{"formula": "LaRuGa2", "sg": "Pnma", "xc": "r2SCAN", "mean Bader basin volume (La) [Å³]": 22.5, "mean Bader basin volume (Ru) [Å³]": 21.3, "mean Bader basin volume (Ga) [Å³]": 17.9}
{"formula": "Ti2RhPd2", "sg": "Cmcm", "xc": "r2SCAN", "mean Bader basin volume (Ti) [Å³]": 9.5, "mean Bader basin volume (Rh) [Å³]": 20.6, "mean Bader basin volume (Pd) [Å³]": 17.8}
{"formula": "Am3FeO6", "sg": "Cmc21", "xc": "r2SCAN+U", "mean Bader basin volume (Fe) [Å³]": 10.4, "mean Bader basin volume (Am) [Å³]": 17.5, "mean Bader basin volume (O) [Å³]": 13.6}
{"formula": "Mn2CuCsCl8", "sg": "P-3", "xc": "r2SCAN+U+rVV10", "mean Bader basin volume (Cs) [Å³]": 35.3, "mean Bader basin volume (Cu) [Å³]": 9.6, "mean Bader basin volume (Mn) [Å³]": 13.3, "mean Bader basin volume (Cl) [Å³]": 29.0}
{"formula": "AlCa3N", "sg": "Pm-3m", "xc": "r2SCAN", "mean Bader basin volume (Ca) [Å³]": 15.1, "mean Bader basin volume (Al) [Å³]": 51.2, "mean Bader basin volume (N) [Å³]": 20.9}
{"formula": "Ta3FeB7", "sg": "Cmcm", "xc": "r2SCAN", "mean Bader basin volume (Ta) [Å³]": 11.7, "mean Bader basin volume (Fe) [Å³]": 8.6, "mean Bader basin volume (B) [Å³]": 7.8}
{"formula": "Al8PdY2", "sg": "P4/mmm", "xc": "r2SCAN", "mean Bader basin volume (Y) [Å³]": 15.6, "mean Bader basin volume (Pd) [Å³]": 34.4, "mean Bader basin volume (Al) [Å³]": 17.3}
{"formula": "Y4RhIr2", "sg": "R-3m", "xc": "r2SCAN", "mean Bader basin volume (Y) [Å³]": 15.9, "mean Bader basin volume (Rh) [Å³]": 23.8, "mean Bader basin volume (Ir) [Å³]": 34.8}